Calculated properties

With PBEsol, we obtain for MgSnF6 (P-31c) a unit-cell volume of 207.1 Å³, a number of formula units Z of 2 and a volume per atom of 12.94 Å³.
With r2SCAN, we obtain for orthorhombic MnNiGe (Pnma) a cell volume V of 158.4 Å³ and a number of atoms in the cell of 12.
Calculations on InSbSeTe2 (R3m) with PET-MAD-S 1.6+D3(BJ) (machine-learned potential) yield a cell volume V (hexagonal axes) of 441.3 Å³ and a number of formula units Z of 3.
With r2SCAN, we obtain for MgPd3O4 (P-43n) a volume of the conventional unit cell of 182.7 Å³ and a number of formula units Z of 2.
Calculations on CoNiSi4 (R-3m) with LDA yield a unit-cell volume (hexagonal axes) of 221.9 Å³ and a number of formula units Z of 3.
With rVV10, we obtain for C6H2I4 (P21/c) a cell volume of 495.3 Å³ and a number of atoms in the cell of 24.
Calculations on Sr2InPO6 (Fm-3m) with PBEsol yield a cell volume V of 456.6 Å³, a number of atoms in the cell of 40 and a volume per atom of 11.42 Å³.
Calculations on Ba2S3 (I41md) with r2SCAN yield a cell volume (Z = 4) of 583.4 Å³ and a volume per atom of 29.17 Å³.
Calculations on RbCsAu4P2 (I-4m2) with AM05 yield a unit-cell volume of 522.1 Å³ and a number of formula units Z of 2.
Calculations on Rb2NiCl6 (P-3m1) with r2SCAN+rVV10 yield a conventional cell volume of 227.5 Å³ and a number of atoms in the cell of 9.
Calculations on NaTcO(PO4) (C2/c) with HSE06 yield a unit-cell volume of 370.2 Å³, a number of atoms in the cell of 32 and a volume per atom of 11.57 Å³.
Calculations on NaTbO2 (I41/amd) with r2SCAN yield a volume of the conventional unit cell (16 atoms) of 220.2 Å³.
Calculations on WP (P63/mmc) with PBEsol yield a cell volume of 69.89 Å³ and a number of formula units Z of 2.
With PET-OMAD-S (machine-learned potential), we obtain for WMoSi2C4 (P3m1) a unit cell volume of 91.68 Å³ and a number of atoms in the cell of 8.
With MACE-MPA-0 (machine-learned potential), we obtain for CrIn4 (Im-3m) a conventional cell volume (Z = 2) of 251.5 Å³.
With PBEsol, we obtain for ZnS (P6422) a unit cell volume (6 atoms) of 104.2 Å³.
Calculations on ZrNiCuSi2 (I-4m2) with BLYP yield a conventional cell volume of 148.1 Å³, a number of formula units Z of 2 and a volume per atom of 14.81 Å³.
Calculations on CaMnP2 (P21/m) with r2SCAN yield a cell volume V (Z = 2) of 152.6 Å³.
Calculations on Pt2AuZn3 (P4/mmm) with PBEsol yield a volume of the conventional unit cell (Z = 1) of 86.63 Å³.
Calculations on K2(SH)(SeH) (Pm) with r2SCAN+rVV10 yield a unit cell volume of 142.1 Å³ and a number of formula units Z of 1.
With OFR2, we obtain for MgNiGe (Pnma) a unit cell volume (Z = 4) of 176.8 Å³.
Calculations on Li3Nb7O19 (P63/m) with r2SCAN yield a unit-cell volume (58 atoms) of 673.4 Å³ and a volume per atom of 11.61 Å³.
Calculations on Al2NI (P-6m2) with r2SCAN+rVV10 yield a volume of the unit cell of 165.4 Å³ and a number of formula units Z of 2.
With PBEsol+SOC, we obtain for CsCl-type ScRu a cell volume (2 atoms) of 31.83 Å³.
With r2SCAN+rVV10, we obtain for SrRhPdP2 (I-4m2) a cell volume V (10 atoms) of 168.6 Å³.
Calculations on LuY5S6 (C2/m) with r2SCAN yield a unit cell volume (Z = 2) of 499.0 Å³ and a volume per atom of 20.79 Å³.
Calculations on cubic SrF2 (Fm-3m) with PBE yield a unit cell volume of 203.0 Å³ and a number of formula units Z of 4.
Calculations on CuAu-ordered InGaP2 (P-4m2) with PBEsol yield a cell volume of 90.52 Å³ and a number of formula units Z of 1.
With r2SCAN+rVV10, we obtain for NaAm3I8 (R-3m) a volume of the unit cell (hexagonal axes) of 1503 Å³, a number of formula units Z of 3 and a volume per atom of 41.74 Å³.
Calculations on NbMn2Al (Fm-3m) with SevenNet-0 (machine-learned potential) yield a volume of the unit cell (Z = 4) of 216.4 Å³ and a volume per atom of 13.52 Å³.
Calculations on YFeScCrN4 (P21/m) with r2SCAN yield a unit cell volume (64 atoms) of 700.2 Å³.
Calculations on body-centered cubic Nb with PET-OMat-S (machine-learned potential) yield a conventional cell volume of 36.58 Å³, a number of atoms in the cell of 2 and a volume per atom of 18.29 Å³.